At the DFT-r2SCAN level, O4SrYbZn2 in P21/c, no. 14 shows a unit cell volume of 408.3 Å³ and a number of atoms in the cell of 32.
At the PET-OMat-S (machine-learned potential) level, Al8P5Sb3 in Amm2, no. 38 shows a conventional cell volume of 767.7 Å³ and a number of formula units Z of 2.
At the DFT-r2SCAN level, ZrNi6Zn in P-6m2 shows a unit cell volume (Z = 1) of 95.95 Å³.
According to DFT-PBE, V2ReRu in Fm-3m has a unit cell volume (Z = 4) of 221.0 Å³.
At the DFT (LDA) level, HfW2O8 in P-3m1 shows a volume of the unit cell of 170.0 Å³ and a number of atoms in the cell of 11.
According to PET-OMat-S (machine-learned potential), CuAl2 in Cmcm has a unit-cell volume of 174.2 Å³ and a number of atoms in the cell of 12.
According to DFT-r2SCAN, La3P2 in R-3m has a unit cell volume (hexagonal axes) of 489.4 Å³ and a number of formula units Z of 3.
According to r²SCAN+rVV10, CoNb2S4 in Pc, no. 7 has a unit cell volume (14 atoms) of 251.0 Å³.
At the DFT-PBEsol level, MnZn3 in Pm-3m, no. 221 (remark: not the ground state) shows a unit cell volume of 51.79 Å³ and a number of formula units Z of 1.
At the DFT-PBE level, F5KTi in P63/mmc, no. 194 shows a cell volume of 466.8 Å³ and a number of atoms in the cell of 14.
According to DFT-PBEsol, GePb in P63mc, no. 186 has a cell volume V (Z = 2) of 125.0 Å³.
At the HSEsol level, AsMnNaO4 in I-4, no. 82 shows a volume of the unit cell (Z = 2) of 217.6 Å³.